We ran r2SCAN on Rh₂GaSn (space group P4/mmm) and found that its imaginary part of the dielectric constant due to interband transitions at 3 eV is 13 and its imaginary part of the dielectric constant due to interband transitions at 5 eV is 6.2.

We ran r2SCAN on Sr₂Mg₃Al (space group R-3m) and found that its imaginary part of the dielectric constant due to interband transitions at 0.5 eV is 86, its imaginary part of the dielectric constant due to interband transitions at 0.75 eV is 57, its imaginary part of the dielectric constant due to interband transitions at 1 eV is 34, its imaginary part of the dielectric constant due to interband transitions at 1.25 eV is 21, its imaginary part of the dielectric constant due to interband transitions at 1.5 eV is 16 and its imaginary part of the dielectric constant due to interband transitions at 2 eV is 9.9.

We ran r2SCAN on ZrCuIn (space group P63mc) and found that its imaginary part of the dielectric constant due to interband transitions at 0.5 eV is 9.8, its imaginary part of the dielectric constant due to interband transitions at 0.75 eV is 36, its imaginary part of the dielectric constant due to interband transitions at 1 eV is 26, its imaginary part of the dielectric constant due to interband transitions at 1.25 eV is 28, its imaginary part of the dielectric constant due to interband transitions at 1.5 eV is 27 and its imaginary part of the dielectric constant due to interband transitions at 2 eV is 18.

We ran r2SCAN on V2RuGe (space group P21/m) and found that its imaginary part of the dielectric constant due to interband transitions at 3 eV is 23 and its imaginary part of the dielectric constant due to interband transitions at 5 eV is 12.

When YIr₂Al₂ (space group P4/nmm) is calculated with r2SCAN, the imaginary part of the dielectric constant due to interband transitions at 3 eV is 15 and the imaginary part of the dielectric constant due to interband transitions at 5 eV is 5.9.

We ran r2SCAN on Pt₂FeAl (space group Pmmn) and found that its imaginary part of the dielectric constant due to interband transitions at 3 eV is 14 and its imaginary part of the dielectric constant due to interband transitions at 5 eV is 7.8.

We ran r2SCAN on Y₂AgAu₃ (space group P-3m1) and found that its imaginary part of the dielectric constant due to interband transitions at 3 eV is 5.9 and its imaginary part of the dielectric constant due to interband transitions at 5 eV is 6.2.

We ran r2SCAN on Ca₃Pd₄In₄ (space group Immm) and found that its imaginary part of the dielectric constant due to interband transitions at 0.5 eV is 83, its imaginary part of the dielectric constant due to interband transitions at 0.75 eV is 43, its imaginary part of the dielectric constant due to interband transitions at 1 eV is 28, its imaginary part of the dielectric constant due to interband transitions at 1.25 eV is 32, its imaginary part of the dielectric constant due to interband transitions at 1.5 eV is 23 and its imaginary part of the dielectric constant due to interband transitions at 2 eV is 12.

We ran r2SCAN on Sc₂Cu₂Zn (space group Immm) and found that its imaginary part of the dielectric constant due to interband transitions at 0.5 eV is 67, its imaginary part of the dielectric constant due to interband transitions at 0.75 eV is 71, its imaginary part of the dielectric constant due to interband transitions at 1 eV is 47, its imaginary part of the dielectric constant due to interband transitions at 1.25 eV is 30, its imaginary part of the dielectric constant due to interband transitions at 1.5 eV is 21 and its imaginary part of the dielectric constant due to interband transitions at 2 eV is 12.

When Ca₂MgRh₄Sb₃ (space group P-4m2) is calculated with r2SCAN, the imaginary part of the dielectric constant due to interband transitions at 3 eV is 7.9 and the imaginary part of the dielectric constant due to interband transitions at 5 eV is 5.2.

We ran r2SCAN on ScNiIrSn (space group F-43m) and found that its imaginary part of the dielectric constant due to interband transitions at 3 eV is 12 and its imaginary part of the dielectric constant due to interband transitions at 5 eV is 13.

When Mg8In3Bi2 (space group Cmmm) is calculated with r2SCAN, the imaginary part of the dielectric constant due to interband transitions at 3 eV is 16 and the imaginary part of the dielectric constant due to interband transitions at 5 eV is 3.0.

When Th2IrBr2 (space group R-3m) is calculated with r2SCAN+rVV10, the imaginary part of the dielectric constant due to interband transitions at 0.5 eV is 13, the imaginary part of the dielectric constant due to interband transitions at 0.75 eV is 16, the imaginary part of the dielectric constant due to interband transitions at 1 eV is 9.7, the imaginary part of the dielectric constant due to interband transitions at 1.25 eV is 3.2, the imaginary part of the dielectric constant due to interband transitions at 1.5 eV is 4.8 and the imaginary part of the dielectric constant due to interband transitions at 2 eV is 3.3.

We ran r2SCAN+rVV10 on ThBiSb (space group P4/nmm) and found that its imaginary part of the dielectric constant due to interband transitions at 0.5 eV is 31, its imaginary part of the dielectric constant due to interband transitions at 0.75 eV is 28, its imaginary part of the dielectric constant due to interband transitions at 1 eV is 22, its imaginary part of the dielectric constant due to interband transitions at 1.25 eV is 11, its imaginary part of the dielectric constant due to interband transitions at 1.5 eV is 8.3 and its imaginary part of the dielectric constant due to interband transitions at 2 eV is 14.

When HfNiPdSn (space group F-43m) is calculated with r2SCAN, the imaginary part of the dielectric constant due to interband transitions at 3 eV is 14 and the imaginary part of the dielectric constant due to interband transitions at 5 eV is 14.

We ran r2SCAN on ordered Ba₀.₅Sr₀.₅Pd (space group Amm2) and found that its imaginary part of the dielectric constant due to interband transitions at 0.5 eV is 37, its imaginary part of the dielectric constant due to interband transitions at 0.75 eV is 29, its imaginary part of the dielectric constant due to interband transitions at 1 eV is 25, its imaginary part of the dielectric constant due to interband transitions at 1.25 eV is 23, its imaginary part of the dielectric constant due to interband transitions at 1.5 eV is 18 and its imaginary part of the dielectric constant due to interband transitions at 2 eV is 10.